DFT results

crystal & symmetry & method & remark & result \\
\hline
NbMo3S7Se & P3m1 & GFN1-xTB (tight binding) & doubtful: it relaxed to a cell whose proportions differ from the given one's by over 8% & unit cell volume (Z = 1) 210.8 Å³ \\
TiWSi & I4mm & r2SCAN & - & unit cell volume 89.16 Å³; number of formula units Z 2 \\
RbNaCo2Cl8 & P1 & r2SCAN+U+rVV10 & - & unit cell volume (12 atoms) 314.5 Å³; volume per atom 26.21 Å³ \\
Ti2Co3Ge & P6_3/mmc & SevenNet-0 (machine-learned potential) & - & unit cell volume (Z = 2) 154.5 Å³ \\
wurtzite ZnSe & P63mc & PBE & - & unit cell volume 94.63 Å³; number of formula units Z 2 \\
OsSi4P4 & P1 & r2SCAN+rVV10 & - & unit cell volume 151.0 Å³; number of formula units Z 1; volume per atom 16.78 Å³ \\
ordered Hg0.25Cd0.75Bi & P2_1 & r2SCAN & - & unit cell volume 515.0 Å³; number of atoms in the cell 16 \\
CrRh2 & Cmcm & SevenNet-0 (machine-learned potential) & doubtful: it relaxed to a cell whose proportions differ from the given one's by over 8% & unit cell volume (Z = 4) 161.2 Å³; volume per atom 13.43 Å³ \\
NiAs-type molybdenum mononitride & P6_3/mmc & optB86b-vdW & - & unit cell volume (Z = 2) 39.78 Å³ \\
GdIn31O48 & P1 & r2SCAN & - & unit cell volume (80 atoms) 1066 Å³; volume per atom 13.32 Å³ \\
CsCl-type cobalt aluminide & - & PET-OMat-S (machine-learned potential) & - & unit cell volume (Z = 1) 23.18 Å³ \\
NbIr3 & Pm-3m & HSE06 & - & unit cell volume 58.42 Å³; number of atoms in the cell 4; volume per atom 14.60 Å³ \\
Pb2SbI & P3m1 & PBE & - & unit cell volume (4 atoms) 170.5 Å³ \\
wurtzite-derived Mg2SbN3 & - & r2SCAN & - & unit cell volume 324.0 Å³; number of formula units Z 4 \\
strontium peroxide (SrO2) & I4/mmm & PBEsol & - & unit cell volume (6 atoms) 81.68 Å³ \\
ikunolite (Bi4S3) & R-3m & rev-vdW-DF2 & - & unit cell volume (hexagonal axes) 596.4 Å³; number of formula units Z 3 \\